compound  space group  system  method  remark  result
At1 Ba2 N1  R$\bar{3}$m  -  r2SCAN+rVV10  -  splitting of the top two valence bands 0.25 eV
Al2 Mn1 Ti6  P$\bar{6}$2m  -  r2SCAN  -  DOS at the Fermi level 0.84 per eV per atom
Br2 Ca1 O6  C2/c  -  DD-r2SCANH  -  calculated minimum direct band gap 7.353 eV
Ca2 O16 Zr7  R$\bar{3}$  holes in the valence band  r2SCAN + SOC  -  thermoelectric power at 300 K and a carrier density of 1e+18 cm⁻³ 664 uV/K; thermoelectric power at 300 K and a carrier density of 1e+19 cm⁻³ 466 uV/K; thermoelectric power at 300 K and a carrier density of 1e+20 cm⁻³ 268 uV/K; thermoelectric power at 300 K and a carrier density of 1e+21 cm⁻³ 79 uV/K
trivanadium tetrasulfide (V$_{3}$S$_{4}$)  P6$_{3}$/m  $\mathrm{Br_{S}}$ center (4-fold site), on 1 of 16 sublattice sites  MACE-MPA-0 (machine-learned potential)  -  substitutional energy 0.67 eV
Mg6 S1 Se5  C2/m  -  r2SCAN  -  high-frequency dielectric constant ε$_{∞}$ 5.61; ionic dielectric constant ε$_{ion}$ 11.5; refractive index 2.37; birefringence δ 0.002; below-gap reflectance 0.165; α$_{e}$ 34.7 Å³ per formula unit
amorphous Si$_{0.56}$Al$_{0.17}$Ge$_{0.16}$Zr$_{0.11}$O$_{1.915}$  -  -  r2SCAN+rVV10  a learned potential made the glass  harmonic lattice specific heat C$_{V}$ at 100 K 0.238 J/g·K; harmonic lattice specific heat C$_{V}$ at 150 K 0.368 J/g·K; harmonic lattice specific heat C$_{V}$ at 200 K 0.475 J/g·K; harmonic lattice specific heat C$_{V}$ at 250 K 0.564 J/g·K; harmonic lattice specific heat C$_{V}$ at 300 K 0.636 J/g·K; harmonic lattice specific heat C$_{V}$ at 400 K 0.742 J/g·K
RbLiWO4  P63  -  B1WC  -  calculated minimum direct band gap 6.324 eV